Simulation summary

Crystal	Space group	Theory	Result
SSeZr	#156	r2SCAN+rVV10 and r2SCAN	electron polaron coupling constant α 1.34; Eb (electron polaron) 42 meV; polaronic electron mass 0.87 m₀; Fröhlich coupling constant α for holes 1.06; polaron binding energy Ep (holes) 33 meV; effective mass of the hole polaron 0.53 m₀
MgRh4WY3	#107	r2SCAN	bulk elastic modulus 119 GPa
Ta3W2Rh	P4/mmm	r2SCAN	Ta–W nearest-neighbor distance 2.75 Å; Ta–Rh nearest-neighbor distance 2.79 Å
C20H19NO4S	#1	r2SCAN+rVV10	me*[100] 1.7 m₀